First-principles data

[DFT-PBEsol] Hf2Pt2AlSb (#122): unit-cell volume (24 atoms) = 482.7 Å³
[DFT-HSE06] Ta3W2Mo (#65): volume of the conventional unit cell = 200.4 Å³, number of formula units Z = 2
[DFT-PBE] Nd3Ni13B2 (P6/mmm): volume of the conventional unit cell (Z = 1) = 238.1 Å³
[MACE-MPA-0 (machine-learned potential)] NiAl2 (#71): volume of the unit cell (6 atoms) = 79.81 Å³, volume per atom = 13.30 Å³